compound  space group  functional  result
CsRb3Zn2Pb2  Pm, No. 6  DFT (r2SCAN)  nearest-neighbour Zn–Pb distance 2.65 Å; nearest-neighbour Rb–Zn distance 3.82 Å; nearest-neighbour Cs–Zn distance 3.88 Å
Sr3Cu2Sn4  C2/m, No. 12  DFT (r2SCAN)  nearest-neighbour Cu–Sn distance 2.53 Å; nearest-neighbour Sr–Cu distance 3.44 Å; nearest-neighbour Sr–Sn distance 3.49 Å
La3Y3Au4  Amm2, No. 38  DFT (r2SCAN)  nearest-neighbour Y–Au distance 2.99 Å; NN Au–Au separation 3.08 Å; nearest-neighbour La–Au distance 3.15 Å
TiWMn  Cmcm  DFT (r2SCAN)  nearest-neighbour Ti–Mn distance 2.56 Å; nearest-neighbour W–Mn distance 2.59 Å
C10H14B2Cl4CuN2O4  P-1, No. 2  r2SCAN+rVV10  nearest-neighbour H–O distance 0.98 Å; nearest-neighbour N–H distance 1.03 Å; nearest-neighbour H–C distance 1.08 Å; nearest-neighbour B–O distance 1.35 Å; NN C–C separation 1.38 Å; nearest-neighbour H–Cl distance 2.14 Å
Ba2TiAs3  Cmcm  r2SCAN+rVV10  nearest-neighbour Ti–As distance 2.42 Å; nearest-neighbour Ba–As distance 3.31 Å
ZrNb3Co8  P3m1, No. 156  DFT (r2SCAN)  NN Co–Co separation 2.38 Å; nearest-neighbour Nb–Co distance 2.73 Å; nearest-neighbour Zr–Co distance 2.82 Å
NbPd4In  C2/m  DFT (r2SCAN)  NN Pd–Pd separation 2.75 Å; nearest-neighbour Nb–Pd distance 2.76 Å; nearest-neighbour Pd–In distance 2.79 Å
VPd12  Im-3, No. 204  DFT (r2SCAN)  nearest-neighbour V–Pd distance 2.62 Å
Ca2TeS  R-3m, No. 166  r2SCAN+rVV10  nearest-neighbour Ca–S distance 2.91 Å; nearest-neighbour Ca–Te distance 3.11 Å
Ti6SiC4  Cmcm, No. 63  DFT (r2SCAN)  nearest-neighbour Ti–C distance 2.06 Å; nearest-neighbour Ti–Si distance 2.54 Å
FeCoRh6  P4/mmm, No. 123  DFT (r2SCAN)  nearest-neighbour Co–Rh distance 2.65 Å; NN Rh–Rh separation 2.65 Å; nearest-neighbour Fe–Rh distance 2.66 Å
CoNiGa3  P2/m, No. 10  DFT (r2SCAN)  nearest-neighbour Co–Ga distance 2.40 Å; nearest-neighbour Ni–Ga distance 2.40 Å
NaCa2InCl8  P2/m  r2SCAN+rVV10  nearest-neighbour In–Cl distance 2.51 Å; nearest-neighbour Ca–Cl distance 2.66 Å; nearest-neighbour Na–Cl distance 2.68 Å
Sr2Mg5Zn12  R-3m, No. 166  DFT (r2SCAN)  NN Zn–Zn separation 2.62 Å; nearest-neighbour Mg–Zn distance 2.72 Å; NN Mg–Mg separation 2.78 Å; nearest-neighbour Sr–Zn distance 3.29 Å
LaNi2P2  P4/nmm  DFT (r2SCAN)  nearest-neighbour Ni–P distance 2.28 Å; nearest-neighbour La–P distance 3.08 Å
RaGd2PtO5  P4/mbm, No. 127  DFT (r2SCAN)  nearest-neighbour Pt–O distance 2.02 Å; nearest-neighbour Gd–O distance 2.27 Å; nearest-neighbour Ra–O distance 2.97 Å
Gd6MgSi2S14  P3  DFT (r2SCAN)  nearest-neighbour Si–S distance 2.09 Å; nearest-neighbour Mg–S distance 2.57 Å; nearest-neighbour Gd–S distance 2.77 Å
C13H14N2O2  P-1  r2SCAN+rVV10  nearest-neighbour H–N distance 1.02 Å; nearest-neighbour C–H distance 1.07 Å; nearest-neighbour C–O distance 1.22 Å; nearest-neighbour C–N distance 1.34 Å
Co4Ni5  I4/m, No. 87  DFT (r2SCAN)  NN Co–Co separation 2.40 Å; NN Ni–Ni separation 2.42 Å
Cs6Au2ICl3  C2/m, No. 12  r2SCAN+rVV10  nearest-neighbour Cs–Cl distance 3.41 Å; nearest-neighbour Cs–Au distance 3.59 Å; nearest-neighbour Cs–I distance 3.72 Å
Bi2RhS4Cl  C2/m  r2SCAN+rVV10  nearest-neighbour Rh–S distance 2.41 Å; nearest-neighbour Bi–S distance 2.65 Å; nearest-neighbour Bi–Cl distance 3.02 Å
Fr2NaGaP2  Ibam  r2SCAN+rVV10  nearest-neighbour Ga–P distance 2.46 Å; nearest-neighbour Na–P distance 2.90 Å; nearest-neighbour Fr–P distance 3.50 Å
Ba4IrAuBr2  P2/m  r2SCAN+rVV10  nearest-neighbour Ba–Ir distance 3.02 Å; nearest-neighbour Ba–Au distance 3.20 Å; nearest-neighbour Ba–Br distance 3.40 Å
C18H17F3N2  P-1  r2SCAN+rVV10  nearest-neighbour C–H distance 1.08 Å; nearest-neighbour C–N distance 1.31 Å; NN N–N separation 1.32 Å; NN C–C separation 1.35 Å; nearest-neighbour C–F distance 1.35 Å
TiFe5Co6  Cmmm, No. 65  DFT (r2SCAN)  nearest-neighbour Fe–Co distance 2.45 Å; nearest-neighbour Ti–Co distance 2.50 Å
Cs2NbOCl5  I4mm  r2SCAN+rVV10  nearest-neighbour Nb–O distance 1.72 Å; nearest-neighbour Nb–Cl distance 2.42 Å; nearest-neighbour Cs–Cl distance 3.51 Å
U2Ni2In  P4/mbm, No. 127  DFT (r2SCAN)  NN Ni–Ni separation 2.65 Å; nearest-neighbour U–Ni distance 2.77 Å; nearest-neighbour Ni–In distance 2.96 Å
La5Ir3  P4/ncc  DFT (r2SCAN)  nearest-neighbour La–Ir distance 2.90 Å
CoCr2Se3S  Cm, No. 8  DFT (r2SCAN)  nearest-neighbour Cr–S distance 2.37 Å; nearest-neighbour Co–S distance 2.39 Å; nearest-neighbour Cr–Se distance 2.49 Å
Ca2NiRhZn  Imm2, No. 44  DFT (r2SCAN)  nearest-neighbour Ni–Zn distance 2.48 Å; nearest-neighbour Ni–Rh distance 2.54 Å; nearest-neighbour Ca–Ni distance 2.95 Å
Sr2InAlO5  Cmc2_1, No. 36  DFT (r2SCAN)  nearest-neighbour Al–O distance 1.74 Å; nearest-neighbour In–O distance 2.10 Å; nearest-neighbour Sr–O distance 2.51 Å